Calculations on PbSi3C4 in R3m with SevenNet-0 (machine-learned potential) yield a unit cell volume (hexagonal axes) of 293.9 Å³, a number of atoms in the cell of 24 and a volume per atom of 12.24 Å³.
With GGA-PBEsol, we obtain for hexagonal PbInNb₁₆Si₆C₈ in P6̄ a unit cell volume of 1361 Å³ and a number of formula units Z of 3.
With PBEsol+D3, we obtain for α-quartz SiO2 in P3221 a volume of the unit cell (9 atoms) of 104.8 Å³.
With LDA, we obtain for monoclinic AlGa₂YP₄ in Pm a cell volume (Z = 1) of 176.9 Å³.
Calculations on trigonal Cu₃RbSSe in P3m1 with r2SCAN+SOC yield a volume of the unit cell (6 atoms) of 156.4 Å³.
Calculations on tetragonal Ca₂SrNSb in P4/mmm with PET-OMat-S (machine-learned potential) yield a unit cell volume (Z = 1) of 124.8 Å³.
Calculations on monoclinic V₂LiSiO₆ in C2 with r2SCAN+U yield a volume of the unit cell of 408.4 Å³, a number of atoms in the cell of 40 and a volume per atom of 10.21 Å³.
With r²SCAN, we obtain for Ca2NpO4 in Pbam a volume of the unit cell of 202.3 Å³, a number of atoms in the cell of 14 and a volume per atom of 14.45 Å³.
With r2SCAN+U, we obtain for monoclinic RuFeNa₂O₆ in P2₁/c a unit cell volume of 214.2 Å³ and a number of atoms in the cell of 20.
Calculations on tetragonal Al₂₀Fe₁₀Mo₃Si₆ in I4/mmm with r²SCAN yield a volume of the unit cell (Z = 2) of 1015 Å³.
With r2SCAN+rVV10, we obtain for triclinic AlInBeSeS₃ in P1 a unit cell volume of 150.2 Å³ and a number of atoms in the cell of 7.
With r²SCAN, we obtain for orthorhombic Ta₅Ge in Pnna a cell volume of 835.7 Å³ and a number of atoms in the cell of 48.